Simulation summary

Li(H2SeO3)(HSeO3) (space group Pc); HSE06+D3; unit cell volume: 250.6 Å³; number of atoms in the cell: 24
GeSTh (space group #139); r²SCAN; conventional cell volume: 270.1 Å³; number of atoms in the cell: 12
calcium gallium oxide Ca6Ga2O (space group #225); SevenNet-l3i5 (machine-learned potential); cell volume V (Z = 4): 919.0 Å³
potassium copper sulfide KCuS (space group #63); HSE06; unit-cell volume (12 atoms): 386.9 Å³
cubic perovskite PZO; RPBE; unit cell volume: 75.34 Å³; number of formula units Z: 1
Sc3InS6 (space group R3); r2SCANh; unit cell volume (hexagonal axes, 30 atoms): 641.4 Å³; volume per atom: 21.38 Å³
AtCl3 (space group Cmc21); SCAN+rVV10; conventional cell volume: 485.4 Å³; number of formula units Z: 4; volume per atom: 30.34 Å³
calcium zinc nitride Ca2ZnN (space group #63); r²SCAN; unit cell volume: 325.6 Å³; number of formula units Z: 4
sodium cadmium selenide Na2CdSe2 (space group #11); r2SCAN+rVV10; unit-cell volume (Z = 2): 252.0 Å³
Mn3O8Te2 (space group #5); r2SCAN+rVV10; volume of the conventional unit cell (Z = 2): 347.9 Å³
ScGaO3 (space group R32); PBEsol; volume of the unit cell (hexagonal axes, Z = 6): 322.7 Å³
zinc-blende GaSb (space group F-43m); r²SCAN; volume of the conventional unit cell (8 atoms): 230.7 Å³
Er-Rh-Ga compound Er2Rh3Ga5 (space group #72); r²SCAN; volume of the conventional unit cell (40 atoms): 694.8 Å³
Ti-V-W compound TiV2W (space group #71); MACE-MPA-0 (machine-learned potential); unit-cell volume (8 atoms): 119.3 Å³
Ga4P4SZn (space group #160); r²SCAN; volume of the conventional unit cell (hexagonal axes): 604.9 Å³; number of formula units Z: 3
KTaO3 (space group Pm-3m); PBE; unit cell volume (5 atoms): 64.24 Å³; volume per atom: 12.85 Å³